First-principles data

- BaTiV2O8 (space group C2/m): SevenNet-l3i5+D3(BJ) (machine-learned potential) unit cell volume 373.9 Å³, number of atoms in the cell 24
- Rb₃OI (space group Pm3̄m, cubic): revTPSS unit cell volume (Z = 1) 178.5 Å³, volume per atom 35.69 Å³
- Ag₂GeS₃ (space group Cmc2₁, orthorhombic): DFT (r2SCAN) unit cell volume (24 atoms) 536.6 Å³
- Rh3Zn2Si (space group Cmmm): DFT (r2SCAN) unit cell volume (Z = 4) 311.0 Å³, volume per atom 12.96 Å³
- LaAgSbF (space group P4/nmm): DFT-PBEsol unit cell volume (8 atoms) 164.0 Å³
- PbBi₂O₆ (space group P3̄1m, trigonal): r²SCAN+rVV10 unit cell volume (Z = 1) 141.8 Å³, volume per atom 15.76 Å³
- Mg₂ZnP₂ (space group Cm, monoclinic): HSEsol unit cell volume (Z = 6) 542.1 Å³
- V₇Ru₆C₈ (space group P6/m, hexagonal): DFT-PBE unit cell volume 211.3 Å³, number of atoms in the cell 21
- Sr₂GeO₂Te₂ (space group C2/m, monoclinic): DFT-PBEsol unit cell volume 316.2 Å³, number of formula units Z 2
- Ag₃PSe₄ (space group Pmn2₁, orthorhombic): DFT (r2SCAN) unit cell volume (Z = 2) 389.4 Å³, volume per atom 24.34 Å³
- Cs₂CeCu₃F₁₂ (space group R3̄m, rhombohedral): DFT (r2SCAN) unit cell volume (hexagonal axes, Z = 3) 923.9 Å³
- NiAs-type ScTe: DFT (r2SCAN) unit cell volume (4 atoms) 102.9 Å³
- NiPd₄ (space group I4/mmm, tetragonal): DFT (r2SCAN) unit cell volume 141.6 Å³, number of atoms in the cell 10
- Sc₅SbSe₄ (space group Immm, orthorhombic): DFT-PBEsol unit cell volume (Z = 2) 412.3 Å³
- Zn₂LaCAs (space group P4mm, tetragonal): MACE-MPA-0 (machine-learned potential) unit cell volume 95.84 Å³, number of formula units Z 1
- Mn₂FePt₉ (space group P4/mmm, tetragonal): SevenNet-0 (machine-learned potential) unit cell volume (12 atoms) 180.6 Å³